With r²SCAN, we obtain for Ta₅Si₃O (P6₃/mcm) a cell volume of 257.6 Å³ and a number of atoms in the cell of 18.
With r²SCAN, we obtain for Zr₄CN₃ (Pm3̄m) a cell volume V of 98.42 Å³ and a number of formula units Z of 1.
Calculations on Hf₃Co₂Zn₃ (Cmcm) with r²SCAN yield a unit-cell volume (Z = 4) of 510.1 Å³ and a volume per atom of 15.94 Å³.
With HSEsol, we obtain for Sr2Sn (Pnma) a unit cell volume of 444.2 Å³, a number of formula units Z of 4 and a volume per atom of 37.02 Å³.